DFT results

Calculations on Co₈Fe₂Ni (C2/m) with DFT (r2SCAN) yield a total magnetic moment per atom of 1.91 μB per atom.
Calculations on Ba₂GaMg₁₆ (C2/m) with DFT (r2SCAN) yield a total magnetic moment per atom of 0.00 μB per atom.
With r2SCAN+rVV10, we obtain for O₅Pb₂Ti (Pc) a total magnetic moment per atom of 0.00 μB per atom.
With DFT (r2SCAN), we obtain for ScGaO3 (P63/mmc) a total magnetic moment per atom of 0.00 μB per atom.
Calculations on θ-Al₁₃Fe₄ with BEEF-vdW yield a total magnetic moment per atom of 0.00 μB per atom.
With DFT (r2SCAN), we obtain for CuCoAlSe4 (P4122) a total magnetic moment per atom of 0.00 μB per atom.
Calculations on Fe4PdPtB4 (P4/m) (spins alternating (001) planes) with WC yield a total magnetic moment per atom of 0.00 μB per atom.
Calculations on CeCr₂Na₃Se₆ (C2/m) with DFT (r2SCAN) yield a total magnetic moment per atom of 0.58 μB per atom.
With r2SCAN+U, we obtain for Na₂O₆UV₂ (C2/m) a total magnetic moment per atom of 0.55 μB per atom.
Calculations on Co₈Pd (I4/mmm) (+3% biaxial strain in (001), no Poisson relaxation) with PBEsol+SOC yield a total magnetic moment per atom of 1.55 μB per atom.
Calculations on MnRu₄V₃ (R-3m) with DFT (r2SCAN) yield a total magnetic moment per atom of 0.00 μB per atom.
With DFT (r2SCAN), we obtain for Ca₅CuO₆ (C2/m) a total magnetic moment per atom of 0.00 μB per atom.
With DFT (r2SCAN), we obtain for CLiY₃ (Pm-3m) a total magnetic moment per atom of 0.00 μB per atom.
Calculations on Ba4Cu2Sc2O9 (Fmmm) with DFT (r2SCAN) yield a total magnetic moment per atom of 0.00 μB per atom.
Calculations on Cl₄O₂PuRb₂ (C2/m) ((001) biaxial strain, ε = +2.4%) with DFT (PBEsol) yield a total magnetic moment per atom of 0.22 μB per atom.
With DFT (r2SCAN), we obtain for Ru₃Ta₂Y (P4/mmm) a total magnetic moment per atom of 0.00 μB per atom.